DFT results

1. La2AsS (P4/mmm, no. 123): r²SCAN+rVV10 energy of formation -2.2 eV/atom
2. KSrCdBr5 (C2/c): r²SCAN+rVV10 volume 37 Å³/atom
3. Sn5MnCl12 (C2/m, no. 12): r²SCAN+U+rVV10 mean Bader basin volume (Mn) 11.7 Å³, mean Bader basin volume (Sn) 22.6 Å³, mean Bader basin volume (Cl) 31.5 Å³
4. BaGe2As2 (P42mc, no. 105): r²SCAN+rVV10 mean phonon frequency (Ba) 73 cm-1, mean phonon frequency (Ge) 181 cm-1, mean phonon frequency (As) 150 cm-1
5. BaTc(PO4)2 (C2/m): r2SCAN electron mass (along a) 12 m_e, electron mass (along b) 22 m_e, electron mass (normal to the ab plane) 40 m_e
6. AlZnAg6 (P-6m2, no. 187): r2SCAN energy of formation 0.0 eV/atom
7. CuRb3Cs2Sb2 (R-3m, no. 166): r²SCAN+rVV10 energy above hull 11 meV/atom, cohesive energy 2.21 eV/atom, density 4.28 g/cm³, formation energy with spin-orbit coupling -0.492 eV/atom
8. Ga5Ac3PbO14 (P321, no. 150), T = 300 K: r2SCAN lattice thermal conductivity within one 100 nm grain (a) 1.1 W/(m K), lattice thermal conductivity within one 100 nm grain (b) 1.1 W/(m K), lattice thermal conductivity within one 100 nm grain (c) 1.5 W/(m K)
9. Ag2Pd3Se2 (C2/m, no. 12): r2SCAN reflectance (450 nm) 40 %, reflectance (550 nm) 48 %, reflectance (633 nm) 52 %, reflectance (650 nm) 52 %
10. CuCo14(101) (P42/mnm, no. 136): r2SCAN surface energy 2.3 J/m2
11. V9Sc7O24 (P1, no. 1): HSE06 calculated least direct gap 2.55 eV
12. (Bi0.75Sb0.25)2S3 (Pnma, no. 62), disordered solid solution: HSE06 calculated band gap 1.9 eV